- PaH2P2O6 (space group P-3m1): r²SCAN+rVV10 valence band edge splitting ΔEv between spin channels 3.70 eV, E_CBM(opposite spin) − E_CBM 0.32 eV
- W3CoB3 (space group Cmcm): r²SCAN formation enthalpy -0.42 eV/atom
- CaLaAuZn (space group F-43m): r²SCAN atomic volume 25.2 Å3/atom
- Zn5AuLa6 (space group Immm): r²SCAN formation enthalpy -0.41 eV/atom